Computed values

compound & symmetry & system & theory & remark & result & experiment \\
\hline
cubic TiS2 & Fd-3m & - & WC & - & calculated energy band gap 0.00 eV & TiS2 (C6, P-3m1): optical gap 0.7 eV (298 K, Ti1+xS2, x near 0) \\
GeO2 & C2 & holes & HSE06+SOC & The holes are so heavy that they may hop rather than move in bands, which the calculation assumes & largest ratio of power factor to scattering time at 300 K 10 ×10¹⁰ W/(m K² s); largest ratio of power factor to scattering time at 600 K 12 ×10¹⁰ W/(m K² s) & - \\
monoclinic LaMgRu & C2/m & - & r2SCAN & - & electronic DOS at the Fermi energy 0.45 per eV per atom & - \\
rhombohedral Sr$_{2}$PdPt & R3m & - & HSE12 & - & lowest ω$_{opt}$(Γ) (< 0 if imaginary) 72.72 cm^-1 & - \\
hexagonal LaAuAl & P$\bar{6}$m2 & - & r2SCAN & - & volume per atom 24.1 Å³/atom & - \\
Ni5O6 & C2/m & (10-1) surface, ending in Ni5O6 over Ni5O6, from the bulk band edges & r2SCAN & - & valence band maximum below the vacuum level 5.17 eV & - \\
SnGeSeTe & R3m & (010) surface, 6.3 Å film & r2SCAN & - & valence band maximum below the vacuum level 4.60 eV & - \\
trigonal CdZn$_{5}$Se$_{4}$Te$_{2}$ & P31m & +0.8% biaxial strain in the (0001) plane & HSE06 & - & calculated direct band gap 1.876 eV; elastic strain energy 0.925 meV atom⁻¹; average of the two in-plane principal stresses (tension taken as positive) 0.872 GPa & - \\
orthorhombic ZrGa$_{2}$ & Cmmm & - & r2SCAN & - & electron occupation of the 4d subshell per zirconium atom 3.2; zirconium 4d band centre (filled states only, Fermi level at zero) -2.19 eV; electron occupation of the 4s subshell per gallium atom 1.1; gallium 4s band centre (filled states only, Fermi level at zero) -6.50 eV; electron occupation of the 4p subshell per gallium atom 2.1; gallium 4p band centre (filled states only, Fermi level at zero) -3.30 eV & - \\
K2(N3)Br & P4/mbm & - & r2SCAN & - & E_above_hull 13 meV atom⁻¹; E$_{coh}$ per atom 3.68 eV atom⁻¹; mass density 2.59 g/cm³ & - \\
orthorhombic CsMnTiOF$_{5}$ & Imma & - & r2SCAN+U & - & ΔE$_{f}$ -3.28 eV atom⁻¹ & - \\
orthorhombic Mg$_{6}$PtCu$_{5}$ & Cmmm & - & r2SCAN & - & CIELAB lightness L* 91; redness (a*) -1; CIE b* 2; C* 3 & - \\
cubic Sr$_{6}$Ga$_{2}$O & Fm$\bar{3}$m & - & r2SCAN+rVV10 & - & density of electronic states g(E) within roughly 0.2 eV on either side of the Fermi level 1.174 states/eV per atom & - \\
cubic CaPtSn & P2$_{1}$3 & - & r2SCAN & - & volume per atom 26.3 Å³/atom & - \\
F-43m CdTe(110) on Fd-3m Ge(110) & - & - & r2SCAN+rVV10 with HSE06 band edges & - & valence band offset E$_{v}$(CdTe) − E$_{v}$(Ge) -1.17 eV; conduction band offset E$_{c}$(CdTe) − E$_{c}$(Ge) -0.55 eV & the interface of Ge with CdTe: valence band offset 0.85 eV (in size), conduction band offset 0.08 eV (in size, amorphous Ge on cleaved CdTe, photoemission) \\
rhombohedral In$_{3}$GaO$_{6}$ & R$\bar{3}$ & $\mathrm{O_{i}}$, in the growth that favours it most & r2SCAN with HSE06 band edges & - & formation energy E$_{f}$ of the defect with charge +1 for a Fermi level at the top of the valence band 1.76 eV; formation energy E$_{f}$ of the defect with charge 0 for a Fermi level at the top of the valence band 2.84 eV; formation energy E$_{f}$ of the defect with charge -1 for a Fermi level at the top of the valence band 6.14 eV; formation energy E$_{f}$ of the defect with charge -2 for a Fermi level at the top of the valence band 8.61 eV & - \\